Calculated properties

With r²SCAN, we obtain for hexagonal PrInO3 (space group P63cm, hexagonal) a D_calc of 6.56 g cm⁻³ and a decomposition energy (negative if stable) of 13 meV atom⁻¹.
With r²SCAN, we obtain for monoclinic Ba5Sr4In4 (space group Cm, monoclinic) a D_calc of 4.34 g cm⁻³.
Calculations on cubic YPb3 (space group Pm-3m, cubic) with r²SCAN yield a D_calc of 10.27 g cm⁻³, a decomposition energy (negative if stable) of 18 meV atom⁻¹, a cohesive energy per atom of 3.51 eV atom⁻¹ and a DOS(EF) of 0.66 per eV per atom.
With r2SCAN+rVV10, we obtain for tetragonal RbCaAs (space group P4/nmm, tetragonal) a D_calc of 3.23 g cm⁻³, a decomposition energy (negative if stable) of -90 meV atom⁻¹ and a cohesive energy per atom of 3.08 eV atom⁻¹.